Simulation summary

[dielectric-dependent PBE0] amorphous Nb0.6Si0.4O2.3/4H-SiC stack (remark: a learned potential made the glass): calculated electronic band gap of the insulating layer = 6.14 eV
[dielectric-dependent PBE0] amorphous Mg0.8Hf0.2O1.2/GaN stack (remark: a learned potential made the glass): calculated electronic band gap of the insulating layer = 5.937 eV